DFT results

Within rev-vdW-DF2, TiSeHBr [R3m] is found to have a cell volume (hexagonal axes, Z = 3) of 200.8 Å³ and a volume per atom of 16.74 Å³.
Within DFT-PBEsol, BiAlCa2O6 [Fm-3m] is found to have a cell volume (40 atoms) of 481.8 Å³.
SrSeO4 [I41/a] was studied in DFT-PBE, where its cell volume (Z = 4) equals 348.0 Å³.
clinopyroxene ZnCaGe2O6 was studied in DFT-HSE06, where its cell volume equals 483.6 Å³ and its number of formula units Z equals 4.
Within r²SCAN+rVV10, KI2O5F [Pc] is found to have a cell volume of 324.0 Å³, a number of formula units Z of 2 and a volume per atom of 18.00 Å³.
Within DFT-PBEsol, AuCuBa2 [P63/mmc] is found to have a cell volume of 288.4 Å³, a number of atoms in the cell of 8 and a volume per atom of 36.05 Å³.
Within MACE-MPA-0 (machine-learned potential), AgGaTe2 [I-42d] is found to have a cell volume (Z = 4) of 508.4 Å³ and a volume per atom of 31.77 Å³.
InNbO4 [F-43m] was studied in DFT-PBEsol, where its cell volume (24 atoms) equals 704.3 Å³.
Within DFT-r2SCAN, Ca4Ag3Si [R-3m] is found to have a cell volume (hexagonal axes) of 586.8 Å³ and a number of atoms in the cell of 24.
Sc3O4 [Cmmm] was studied in DFT-PBEsol, where its cell volume equals 166.2 Å³ and its number of atoms in the cell equals 14.
Within DFT-r2SCAN, Zr3Sc5 [Amm2] is found to have a cell volume (Z = 2) of 385.9 Å³ and a volume per atom of 24.12 Å³.
NbZr2Ge2 [P4/mbm] was studied in DFT-r2SCAN, where its cell volume equals 185.0 Å³, its number of atoms in the cell equals 10 and its volume per atom equals 18.50 Å³.
Within PET-OMat-S (machine-learned potential), PdFe [R-3m] is found to have a cell volume (hexagonal axes) of 83.29 Å³, a number of formula units Z of 3 and a volume per atom of 13.88 Å³.
InSc2N3 [Immm] was studied in DFT-PBE, where its cell volume equals 144.3 Å³ and its number of atoms in the cell equals 12.
Within GFN1-xTB (tight binding), ordered MoTe0.25S1.75 [R3m] (remark: doubtful: it relaxed to a cell whose proportions differ from the given one's by over 8%) is found to have a cell volume (hexagonal axes, 36 atoms) of 659.1 Å³.
Rb3Ag3Bi2 [P-6m2] was studied in DFT-PBE, where its cell volume equals 302.5 Å³ and its number of atoms in the cell equals 8.
Within GFN1-xTB (tight binding), Si2C3 [Imm2] is found to have a cell volume of 209.4 Å³ and a number of formula units Z of 4.
W3NbO8 [Imm2] was studied in r²SCAN+U, where its cell volume equals 284.4 Å³ and its number of formula units Z equals 2.
Within PET-OMAD-S (machine-learned potential), Zn2BaSb2 [Pnma] is found to have a cell volume of 539.8 Å³ and a number of atoms in the cell of 20.
Within DFT-HSE06, ZnAgAu2 [P4/mmm] is found to have a cell volume of 66.90 Å³, a number of atoms in the cell of 4 and a volume per atom of 16.73 Å³.
Within DFT-PBEsol, tarbuttite (HZn2PO5) is found to have a cell volume of 194.0 Å³ and a number of formula units Z of 2.
BiLuS3 [Pnma] was studied in DFT-r2SCAN, where its cell volume equals 483.8 Å³ and its number of atoms in the cell equals 20.
InGaPSb [Cm] was studied in PET-OMAD-S (machine-learned potential), where its cell volume (16 atoms) equals 427.6 Å³ and its volume per atom equals 26.72 Å³.
Within SevenNet-l3i5+D3(BJ) (machine-learned potential), ZnMgSi2O6 [Pmc21] is found to have a cell volume of 166.3 Å³ and a number of formula units Z of 2.
Th3P4-type Nd3Te4 was studied in DFT (LDA), where its cell volume equals 804.7 Å³ and its number of atoms in the cell equals 28.
Within PET-OMat-S (machine-learned potential), HfScLu3N4 [Cm] is found to have a cell volume of 255.2 Å³, a number of atoms in the cell of 18 and a volume per atom of 14.18 Å³.
Within r²SCAN+rVV10, Ba2Sr2O7 [P4/m] is found to have a cell volume of 367.4 Å³ and a number of atoms in the cell of 22.
Within DFT-r2SCAN, ZrFeK2Se4 [P2/m] is found to have a cell volume of 204.7 Å³, a number of formula units Z of 1 and a volume per atom of 25.59 Å³.
HfSi2N4 [I-42d] was studied in GFN1-xTB (tight binding) (remark: doubtful: it relaxed to a cell whose proportions differ from the given one's by over 8%), where its cell volume (28 atoms) equals 323.5 Å³.
Within r²SCAN+U+rVV10, TiO6N2 [P-1] is found to have a cell volume of 451.8 Å³ and a number of formula units Z of 4.
MnCoBO5 [P-1] was studied in r²SCAN+U, where its cell volume equals 269.1 Å³, its number of formula units Z equals 4 and its volume per atom equals 8.410 Å³.
Mn4AuSn5 [P4/mmm] was studied in DFT-PBEsol, where its cell volume equals 177.1 Å³ and its number of atoms in the cell equals 10.